{"formula": "AuPd6Co", "sg": "P4/mmm", "xc": "r2SCAN+SOC", "Co orbital moment for magnetization along the c axis [μB]": 0.093, "Co orbital moment for magnetization along the a axis [μB]": 0.083}
{"formula": "AlV2Nb", "sg": "Fm-3m", "xc": "r2SCAN+SOC", "V orbital moment for magnetization along the a axis [μB]": -0.027}
{"formula": "IrRhNi", "sg": "C2/m", "xc": "r2SCAN+SOC", "m_orb(Ni) for M ∥ b [μB]": 0.028, "m_orb(Rh) for M ∥ b [μB]": 0.031, "m_orb(Ir) for M ∥ b [μB]": -0.004, "orbital moment μ_L of Ni for spins parallel to [0.13 0 1] [μB]": 0.045, "orbital moment μ_L of Rh for spins parallel to [0.13 0 1] [μB]": 0.035, "orbital moment μ_L of Ir for spins parallel to [0.13 0 1] [μB]": -0.006}
{"formula": "Co2FeSc2", "sg": "Immm", "xc": "r2SCAN+SOC", "Sc orbital moment for magnetization along the c axis [μB]": -0.003, "Co orbital moment for magnetization along the c axis [μB]": 0.054, "m_orb(Sc) for M ∥ b [μB]": -0.002, "m_orb(Co) for M ∥ b [μB]": 0.050}
{"formula": "CoNi6Al", "sg": "P4/mmm", "xc": "r2SCAN+SOC", "Co orbital moment for magnetization along the c axis [μB]": 0.073, "Co orbital moment for magnetization along the a axis [μB]": 0.080}
{"formula": "RuInSr2O6", "sg": "Fm-3m", "xc": "r2SCAN+SOC", "O orbital moment for magnetization along the c axis [μB]": 0.003, "O orbital moment for magnetization along the a axis [μB]": 0.003}
{"formula": "NiIr", "sg": "P4/nmm", "xc": "r2SCAN+SOC", "Ni orbital moment for magnetization along the c axis [μB]": 0.053}
{"formula": "MoMnMg2O6", "sg": "P1", "xc": "r2SCAN+SOC", "orbital moment μ_L of Mn for spins parallel to [1 0.87 0.29] [μB]": -0.016, "orbital moment μ_L of Mo for spins parallel to [1 0.87 0.29] [μB]": -0.037, "orbital moment μ_L of Mn for spins parallel to [0.06 0.27 1] [μB]": -0.007, "orbital moment μ_L of Mo for spins parallel to [0.06 0.27 1] [μB]": -0.041}
{"formula": "SrMnBi2", "sg": "I4/mmm", "xc": "r2SCAN+SOC", "Mn orbital moment for magnetization along the c axis [μB]": 0.071, "Mn orbital moment for magnetization along the a axis [μB]": 0.064}
{"formula": "RhMn3V4", "sg": "P4/mmm", "xc": "r2SCAN+SOC", "V orbital moment for magnetization along the c axis [μB]": -0.016, "Rh orbital moment for magnetization along the c axis [μB]": 0.030, "V orbital moment for magnetization along the a axis [μB]": -0.019, "Rh orbital moment for magnetization along the a axis [μB]": 0.036}
{"formula": "TaMoCo6", "sg": "P-6m2", "xc": "r2SCAN+SOC", "Ta orbital moment for magnetization along the c axis [μB]": -0.005, "Mo orbital moment for magnetization along the c axis [μB]": -0.004, "m_orb(Ta) for M ∥ b [μB]": -0.002, "m_orb(Mo) for M ∥ b [μB]": 0.001}
{"formula": "ZnPt2Co", "sg": "P4/mmm", "xc": "r2SCAN+SOC", "Co orbital moment for magnetization along the c axis [μB]": 0.096, "Pt orbital moment for magnetization along the c axis [μB]": 0.037, "Co orbital moment for magnetization along [110] [μB]": 0.036, "Pt orbital moment for magnetization along [110] [μB]": 0.040}
{"formula": "VCs4S4", "sg": "P4_2/nmc", "xc": "r2SCAN+SOC", "V orbital moment for magnetization along the c axis [μB]": -0.005, "V orbital moment for magnetization along the a axis [μB]": -0.023}
{"formula": "Fe3Rh3Pd2", "sg": "Immm", "xc": "r2SCAN+SOC", "Pd orbital moment for magnetization along the c axis [μB]": 0.037}
{"formula": "hexagonal GaNiMn", "xc": "r2SCAN+SOC", "Ni orbital moment for magnetization along the c axis [μB]": 0.022, "Ni orbital moment for magnetization along the a axis [μB]": 0.025}
{"formula": "CoLaCa", "sg": "Cmcm", "xc": "r2SCAN+SOC", "orbital moment μ_L of Co for spins parallel to [1 0.04 0] [μB]": 0.062, "Co orbital moment for magnetization along the c axis [μB]": 0.062}
{"formula": "V2Sc2Ge2N", "sg": "I4/mmm", "xc": "r2SCAN+SOC", "V orbital moment for magnetization along [1 −1 0] [μB]": -0.020, "V orbital moment for magnetization along [110] [μB]": -0.020}
{"formula": "NiCu", "sg": "P-3m1", "xc": "r2SCAN+SOC", "Ni orbital moment for magnetization along the c axis [μB]": 0.045, "Ni orbital moment for magnetization along the a axis [μB]": 0.049}
{"formula": "Cu3CoY4", "sg": "Pmm2", "xc": "r2SCAN+SOC", "Co orbital moment for magnetization along the a axis [μB]": 0.056, "Co orbital moment for magnetization along the c axis [μB]": 0.065}
{"formula": "ScCoCu", "sg": "Imma", "xc": "r2SCAN+SOC", "Sc orbital moment for magnetization along the a axis [μB]": -0.002, "Co orbital moment for magnetization along the a axis [μB]": 0.067, "Co orbital moment for magnetization along the c axis [μB]": 0.058}
{"formula": "CoS", "sg": "P4/nmm", "xc": "r2SCAN+SOC", "S orbital moment for magnetization along the c axis [μB]": 0.003, "S orbital moment for magnetization along the a axis [μB]": 0.002}
{"formula": "RhCo2Zr3", "sg": "Cmmm", "xc": "r2SCAN+SOC", "Co orbital moment for magnetization along the c axis [μB]": 0.053, "m_orb(Co) for M ∥ b [μB]": 0.052}
{"formula": "FeCr2B2", "sg": "Immm", "xc": "r2SCAN+SOC", "m_orb(Fe) for M ∥ b [μB]": 0.021, "Fe orbital moment for magnetization along the a axis [μB]": 0.015}
{"formula": "TiMn2Co5", "sg": "I4/mmm", "xc": "r2SCAN+SOC", "Ti orbital moment for magnetization along the a axis [μB]": -0.012}